Calculated properties

- Ca3Mn2O7 (space group Cmc21), (110) surface, ending in O (out of CaO) over Ca (out of CaO) and O: r2SCAN+U Δz of surface O (positive away from the slab center) -0.15 Å
- Ag<sub>6</sub>MgF<sub>8</sub> (space group R-3): r2SCAN+SOC (remark: The undoped crystal's own electrons and holes change the coefficient by 10 μV/K or more up to 10¹⁸ per cm³ at 600 K and up to 10²⁰ at 900 K, and the second set's often at heavier doping and lower temperature too. Those values, of which some even have their sign reversed, hang on the gap, and on giving electrons and holes the same relaxation time. r2SCAN usually makes a gap too narrow. HSE06 gives these bands a gap of 2.28 eV; The holes are so heavy that they may hop rather than move in bands, which the calculation assumes) intrinsic electrical conductivity divided by the relaxation time at 600 K 0.0020 ×10¹⁸ per Ω m s, intrinsic electrical conductivity divided by the relaxation time at 900 K 0.076 ×10¹⁸ per Ω m s
- Sr4GaRuO8 (space group Cmmm): r2SCAN average electron effective mass 6.80 m_e
- GeSi<sub>3</sub>C<sub>6</sub> (space group Cm), at 10 gigapascals: LDA mean atomic volume 9.1 Å^3/atom
- C<sub>7</sub>H<sub>6</sub>FN<sub>3</sub>O<sub>4</sub>S<sub>2</sub> (space group P1), biaxially strained by +1.2% in the (001) plane: HSE06+D3 a 4.916 Å, lattice parameter b 6.290 Å, unit cell dimension c 8.816 Å, density 1.792 g/cc, mean nearest-neighbor separation 1.228 Å, distance from nitrogen to the closest atom in its first coordination shell 1.015 Å
- SrAu6Zn6 (space group Immm): r2SCAN Bader partial charge averaged over Sr sites 1.41 e, Bader partial charge averaged over Au sites -0.62 e, Bader partial charge averaged over Zn sites 0.39 e
- Ti<sub>3</sub>TaIn<sub>2</sub> (space group P4/mmm): PBEsol frequency of the lowest Γ-point optical mode (negative values denote imaginary frequencies) 95.32 cm-1
- K<sub>3</sub>PuSb<sub>2</sub>Te<sub>6</sub> (space group C2/m): r2SCAN+rVV10 EFG V<sub>zz</sub> (Sb) -1.83 ×10²¹ V/m², asymmetry parameter of the electric field gradient at Sb 0.16, Sb quadrupolar coupling magnitude 24.0 MHz, highest-frequency Sb NQR line 7.17 MHz
- MnPO<sub>3</sub>F·2H<sub>2</sub>O (space group P-1): r2SCAN+U+rVV10 vibrational Helmholtz free energy at 50 K 157 meV per atom, vibrational Helmholtz free energy at 100 K 156 meV per atom, vibrational Helmholtz free energy at 200 K 149 meV per atom, vibrational Helmholtz free energy at 298 K 136 meV per atom, vibrational Helmholtz free energy at 600 K 68 meV per atom, vibrational Helmholtz free energy at 1000 K -68 meV per atom
- MnSnF<sub>6</sub> (space group R-3): r2SCAN+U Mn 3d orbital occupancy per atom 5.1, occupied Mn 3d band centre relative to the VBM -1.51 eV, Sn 5s orbital occupancy per atom 0.5, occupied Sn 5s band centre relative to the VBM -8.21 eV, Sn 5p orbital occupancy per atom 0.6, occupied Sn 5p band centre relative to the VBM -5.76 eV
- Er3Si5 on Si(111), with segregated W: r2SCAN with HSE06 band edges (remark: this method failed its lab check; 4f levels left out) Schottky barrier height for electrons 0.36 eV, Schottky barrier height for holes 0.76 eV
- Ba<sub>3</sub>Ag<sub>2</sub>Au<sub>4</sub> (space group C2/m): r2SCAN ε<sub>2</sub> at 0.5 eV excluding the intraband (Drude) term 31, ε<sub>2</sub> at 0.75 eV excluding the intraband (Drude) term 20, ε<sub>2</sub> at 1 eV excluding the intraband (Drude) term 10, ε<sub>2</sub> at 1.25 eV excluding the intraband (Drude) term 11, ε<sub>2</sub> at 1.5 eV excluding the intraband (Drude) term 15, ε<sub>2</sub> at 2 eV excluding the intraband (Drude) term 12
- Co<sub>2</sub>Al<sub>3</sub> (space group P-3m1), biaxially strained by -1% in the (11-20) plane: PBEsol density of states within about 0.2 eV of the Fermi energy 0.772 states/eV per atom, energy relative to the unstrained structure 2.605 meV per atom, mean in-plane normal stress in the tension-positive convention -3.165 GPa
- Ba2In2O5 (space group C2/c): r2SCAN vibrational frequency with the highest IR intensity 238 cm-1, intensity of the strongest infrared line 897 km/mol, total IR intensity 6045 km/mol, highest longitudinal-optic (LO) polar mode frequency 666 cm-1
- AuI (space group P42/ncm), holes: HSE06+SOC S at carrier concentration 1e+18 cm⁻³ and T = 300 K 397 μV/K, S at carrier concentration 1e+19 cm⁻³ and T = 300 K 208 μV/K, S at carrier concentration 1e+20 cm⁻³ and T = 300 K 68 μV/K, S at carrier concentration 1e+21 cm⁻³ and T = 300 K 44 μV/K
- Ba<sub>6</sub>PtSb<sub>2</sub>N (space group P2<sub>1</sub>/c): r2SCAN+rVV10 EFG V<sub>zz</sub> (Sb) -3.91 ×10²¹ V/m², asymmetry parameter of the electric field gradient at Sb 0.60, Sb quadrupolar coupling magnitude 51.3 MHz, highest-frequency Sb NQR line 14.5 MHz, EFG V<sub>zz</sub> (N) -0.75 ×10²¹ V/m², asymmetry parameter of the electric field gradient at N 0.55
- Zn2Sn2As3P (space group C2), holes: r2SCAN+SOC (remark: The undoped crystal's own electrons and holes change the coefficient by 10 μV/K or more up to 10¹⁸ per cm³ at 600 K and up to 10¹⁹ at 900 K, and the second set's often at heavier doping and lower temperature too. Those values hang on the gap, and on giving electrons and holes the same relaxation time. r2SCAN usually makes a gap too narrow. HSE06 gives these bands a gap of 0.95 eV) S at carrier concentration 1e+18 cm⁻³ and T = 300 K 420 μV/K, S at carrier concentration 1e+19 cm⁻³ and T = 300 K 240 μV/K, S at carrier concentration 1e+20 cm⁻³ and T = 300 K 105 μV/K, S at carrier concentration 1e+21 cm⁻³ and T = 300 K 40 μV/K
- Rb<sub>2</sub>Te<sub>3</sub> (space group Pnma): r2SCAN+rVV10 C<sub>44</sub> 9.5 GPa, C<sub>55</sub> 15.3 GPa, C<sub>66</sub> 8.8 GPa
- Ni<sub>9</sub>Ga<sub>2</sub>S<sub>2</sub> (space group I-4m2): r2SCAN magnetization 0.048 T, spin polarization at the Fermi level -15 %
- Sc<sub>6</sub>RhZn<sub>3</sub> (space group P2<sub>1</sub>/m): r2SCAN nearest-neighbour bond length d(Sc–Rh) 2.67 Å, nearest-neighbour bond length d(Sc–Zn) 2.75 Å
- chalcopyrite ZnSnP<sub>2</sub> (space group I-42d): r2SCAN specific heat c at T = 300 K 0.365 J/g·K
- ScMg<sub>2</sub>Ir<sub>2</sub> (space group Cmmm): r2SCAN average QTAIM atomic volume of Sc 9.3 Å^3, average QTAIM atomic volume of Mg 9.4 Å^3, average QTAIM atomic volume of Ir 30.8 Å^3
- Pb4LuSb3O13 (space group R3m), 121Sb Mössbauer spectrum: r2SCAN Sb Mössbauer isomer shift with respect to InSb 8.21 mm/s, quadrupole coupling eQV_zz at the Sb site 5.81 mm/s, EFG V<sub>zz</sub> (Sb) -13.2 ×10²¹ V/m², asymmetry parameter of the electric field gradient at Sb 0.00
- SnGeSb<sub>2</sub> (space group R-3m): r2SCAN+rVV10 enthalpy of formation 0.10 eV atom⁻¹
- RbPbRhF<sub>6</sub> (space group F-43m): LDA mean atomic volume 13.6 Å^3/atom
- RbErTe4 (space group P4/nbm): r2SCAN+rVV10 basal-plane hole effective mass 0.26 m_e, hole effective mass along c 42 m_e
- CaGeO3 wollastonite (space group P-1), Ge on Ca's site, site 2i at 0.26 0.43 0.71, in the growth that favours it most: r2SCAN with HSE06 band edges (remark: further charges may be stable) E<sub>f</sub>(q = +2, E<sub>F</sub> = E<sub>VBM</sub>) -3.95 eV, E<sub>f</sub>(q = +1, E<sub>F</sub> = E<sub>VBM</sub>) -1.04 eV, E<sub>f</sub>(q = 0, E<sub>F</sub> = E<sub>VBM</sub>) 1.34 eV
- K<sub>2</sub>CdSn (space group Cmcm): LDA polycrystalline shear modulus in the Voigt-Reuss-Hill approximation 10.69 GPa, VRH-averaged elastic modulus E 27.10 GPa, Poisson's ratio (Hill) 0.268, isotropic aggregate V<sub>P</sub> 2.977 km/s, polycrystalline transverse sound velocity 1.677 km/s, Debye temperature (elastic) 171.8 K
- Nb<sub>4</sub>Ru<sub>7</sub>Ge<sub>6</sub> (space group Im-3m): r2SCAN ω<sub>p</sub> 1.80 eV, square root of the mean-square Fermi velocity 1.76 ×10⁵ m/s, ρ·λ 32.1 ×10⁻¹⁶ Ω m²
- BaGeF<sub>6</sub> (space group R-3): r2SCAN EFG V<sub>zz</sub> (Ba) 2.59 ×10²¹ V/m², asymmetry parameter of the electric field gradient at Ba 0.00, Ba quadrupolar coupling magnitude 14.8 MHz, highest-frequency Ba NQR line 7.39 MHz, EFG V<sub>zz</sub> (Ge) -1.14 ×10²¹ V/m², asymmetry parameter of the electric field gradient at Ge 0.00
- In<sub>2</sub>Al<sub>4</sub>P<sub>3</sub>As<sub>3</sub> (space group P3m1), biaxially strained by +2% in the (0001) plane: HSE06 calculated VBM–CBM gap 1.54 eV
- BeSnAsP (space group I212121), O on As's site: HSE06 (+/0) level relative to the valence band maximum 0.24 eV, (+/0) level's depth below the conduction band minimum 1.14 eV, (0/-) level relative to the valence band maximum 0.24 eV, (0/-) level's depth below the conduction band minimum 1.14 eV, (-/2-) level relative to the valence band maximum 1.25 eV, (-/2-) level's depth below the conduction band minimum 0.13 eV